{"formula": "tetragonal Ba₂Ca₂BiSbSe", "sg": "I4mm, #107", "xc": "r2SCAN+rVV10", "remark": "has imaginary modes", "most negative phonon frequency [cm-1]": -68, "frequency of the highest phonon mode [cm-1]": 349, "maximum ωLO(Γ) [cm-1]": 349}
{"formula": "orthorhombic CaBi₂F₁₁", "sg": "Ibam, #72", "xc": "r²SCAN", "remark": "has imaginary modes", "most negative phonon frequency [cm-1]": -175}
{"formula": "triclinic C₂H₁₈N₈O₈P₂", "sg": "P1̄, #2", "xc": "r2SCAN+rVV10", "remark": "has imaginary modes", "most negative phonon frequency [cm-1]": -727, "frequency of the highest phonon mode [cm-1]": 3594, "maximum ωLO(Γ) [cm-1]": 3593}
{"formula": "2H-SrNiO₃", "xc": "r2SCAN+U", "remark": "has imaginary modes", "most negative phonon frequency [cm-1]": -68, "frequency of the highest phonon mode [cm-1]": 690, "maximum ωLO(Γ) [cm-1]": 683}
{"formula": "monoclinic AgNb(PO₄)₂", "sg": "C2/m, #12", "xc": "r²SCAN", "remark": "has imaginary modes", "most negative phonon frequency [cm-1]": -43, "frequency of the highest phonon mode [cm-1]": 1272, "maximum ωLO(Γ) [cm-1]": 1272}